DFT results

* BaGa2SiSe6 (space group P1): r2SCAN+rVV10 elastic tensor component C45 3.5 GPa, elastic tensor component C46 1.0 GPa, elastic tensor component C56 3.8 GPa
* Fe2CoSi (space group No. 99): r2SCAN elastic tensor component C11 312 GPa, elastic tensor component C12 165 GPa, elastic tensor component C13 150 GPa, elastic tensor component C33 368 GPa, elastic tensor component C44 136 GPa, elastic tensor component C66 141 GPa
* La4RuPd3 (space group Pmm2): r2SCAN elastic tensor component C11 89.5 GPa, elastic tensor component C12 60.9 GPa, elastic tensor component C13 48.8 GPa, elastic tensor component C22 84.0 GPa, elastic tensor component C23 67.1 GPa, elastic tensor component C33 95.7 GPa
* La10S19 (space group No. 86): r2SCAN elastic tensor component C16 -3.4 GPa
* SrBi2SnS6 (space group No. 146): r2SCAN+rVV10 elastic tensor component C11 76.7 GPa, elastic tensor component C12 60.8 GPa, elastic tensor component C13 46.5 GPa, elastic tensor component C33 72.0 GPa, elastic tensor component C44 22.7 GPa, elastic tensor component C14 -7.0 GPa
* CrMn2GeC (space group No. 140): r2SCAN elastic tensor component C11 234 GPa, elastic tensor component C12 17.0 GPa, elastic tensor component C13 62.8 GPa, elastic tensor component C33 282 GPa, elastic tensor component C44 1.9 GPa, elastic tensor component C66 62.3 GPa
* Sc3Hf2ZrN6 (space group No. 12): r2SCAN elastic tensor component C11 484 GPa, elastic tensor component C12 116 GPa, elastic tensor component C13 126 GPa, elastic tensor component C22 484 GPa, elastic tensor component C23 126 GPa, elastic tensor component C33 465 GPa
* Y2CoTiO6 (space group No. 14): r2SCAN+U elastic tensor component C46 1.2 GPa
* Ag3Bi7S12 (space group No. 12): r2SCAN elastic tensor component C46 0.5 GPa
* ordered Ga0.25Al0.75Sb (space group No. 215): r2SCAN+rVV10 and r2SCAN elastic tensor component C11 87.4 GPa, elastic tensor component C12 41.9 GPa, elastic tensor component C44 41.7 GPa
* AgIn3Sn2S8 (space group No. 160): r2SCAN elastic tensor component C11 86.7 GPa, elastic tensor component C12 66.2 GPa, elastic tensor component C13 38.0 GPa, elastic tensor component C33 65.6 GPa, elastic tensor component C44 17.4 GPa, elastic tensor component C14 10.4 GPa
* Y5Ge2Sb2 (space group Cmce): r2SCAN+rVV10 elastic tensor component C44 36.1 GPa, elastic tensor component C55 47.0 GPa, elastic tensor component C66 18.5 GPa
* CoMn2FeN4 (space group No. 82): r2SCAN elastic tensor component C11 221 GPa, elastic tensor component C12 148 GPa, elastic tensor component C13 140 GPa, elastic tensor component C33 214 GPa, elastic tensor component C44 74.6 GPa, elastic tensor component C66 70.0 GPa
* ZnTiO3 (space group R-3c): r2SCAN elastic tensor component C11 408 GPa, elastic tensor component C12 193 GPa, elastic tensor component C13 135 GPa, elastic tensor component C33 290 GPa, elastic tensor component C44 101 GPa, elastic tensor component C14 -19.1 GPa
* triclinic Na4P4O12·4H2O: r2SCAN elastic tensor component C44 15.7 GPa, elastic tensor component C55 14.9 GPa, elastic tensor component C66 15.1 GPa, elastic tensor component C14 2.7 GPa, elastic tensor component C15 -5.2 GPa, elastic tensor component C16 -2.3 GPa
* platinum digermanide (PtGe2) (space group No. 14): r2SCAN elastic tensor component C46 -13.6 GPa
* Sc2Ni3Cu (space group P63/mmc): r2SCAN elastic tensor component C11 234 GPa, elastic tensor component C12 89.9 GPa, elastic tensor component C13 105 GPa, elastic tensor component C33 242 GPa, elastic tensor component C44 41.4 GPa
* MgCr2O4 (space group Cmcm): r2SCAN+U elastic tensor component C44 134 GPa, elastic tensor component C55 43.6 GPa, elastic tensor component C66 119 GPa
* Ca2Mo3O8 (space group No. 2): r2SCAN+U elastic tensor component C44 34.7 GPa, elastic tensor component C55 46.8 GPa, elastic tensor component C66 48.6 GPa, elastic tensor component C14 -4.2 GPa, elastic tensor component C15 -1.6 GPa, elastic tensor component C16 -17.0 GPa
* Ti2Nb3Zn2 (space group C2/m): r2SCAN elastic tensor component C46 0.4 GPa
* Sr3Ni2Sn3 (space group No. 12): r2SCAN elastic tensor component C46 -2.6 GPa
* ordered Ta0.5Nb0.5W2 (space group No. 12): r2SCAN elastic tensor component C11 441 GPa, elastic tensor component C12 178 GPa, elastic tensor component C13 187 GPa, elastic tensor component C22 475 GPa, elastic tensor component C23 175 GPa, elastic tensor component C33 464 GPa
* Ti5Mo3 (space group No. 25): r2SCAN elastic tensor component C44 18.4 GPa, elastic tensor component C55 3.3 GPa, elastic tensor component C66 26.9 GPa
* CdI2-type titanium ditelluride: r2SCAN+rVV10 elastic tensor component C11 84.8 GPa, elastic tensor component C12 20.9 GPa, elastic tensor component C13 16.0 GPa, elastic tensor component C33 32.7 GPa, elastic tensor component C44 15.7 GPa, elastic tensor component C14 -5.6 GPa
* Sr5As2OS (space group No. 123): r2SCAN+rVV10 elastic tensor component C11 111 GPa, elastic tensor component C12 17.0 GPa, elastic tensor component C13 24.0 GPa, elastic tensor component C33 106 GPa, elastic tensor component C44 29.3 GPa, elastic tensor component C66 29.1 GPa
* Pd5Bi (space group No. 65): r2SCAN elastic tensor component C11 196 GPa, elastic tensor component C12 138 GPa, elastic tensor component C13 127 GPa, elastic tensor component C22 184 GPa, elastic tensor component C23 148 GPa, elastic tensor component C33 194 GPa
* C7H4N2F2 (space group P-1): r2SCAN+rVV10 elastic tensor component C11 17.9 GPa, elastic tensor component C12 11.6 GPa, elastic tensor component C13 6.0 GPa, elastic tensor component C22 26.2 GPa, elastic tensor component C23 11.8 GPa, elastic tensor component C33 33.0 GPa
* Ta2Mn3Co (space group No. 166): r2SCAN elastic tensor component C11 342 GPa, elastic tensor component C12 93.0 GPa, elastic tensor component C13 102 GPa, elastic tensor component C33 400 GPa, elastic tensor component C44 130 GPa, elastic tensor component C14 18.6 GPa
* ordered NiGa0.25Al0.75 (space group No. 146): r2SCAN elastic tensor component C11 281 GPa, elastic tensor component C12 110 GPa, elastic tensor component C13 116 GPa, elastic tensor component C33 285 GPa, elastic tensor component C44 89.7 GPa, elastic tensor component C14 12.6 GPa
* Sr2HoRuO6 (space group No. 14): r2SCAN elastic tensor component C44 71.0 GPa, elastic tensor component C55 64.2 GPa, elastic tensor component C66 96.9 GPa, elastic tensor component C15 -3.0 GPa, elastic tensor component C25 2.2 GPa, elastic tensor component C35 -1.2 GPa
* Ba2AgScO4 (space group No. 123): r2SCAN elastic tensor component C11 171 GPa, elastic tensor component C12 52.2 GPa, elastic tensor component C13 45.7 GPa, elastic tensor component C33 193 GPa, elastic tensor component C44 15.2 GPa, elastic tensor component C66 58.3 GPa
* double perovskite La2MnTiO6: r2SCAN+U elastic tensor component C44 89.7 GPa, elastic tensor component C55 80.2 GPa, elastic tensor component C66 67.5 GPa, elastic tensor component C15 -0.6 GPa, elastic tensor component C25 6.9 GPa, elastic tensor component C35 -7.9 GPa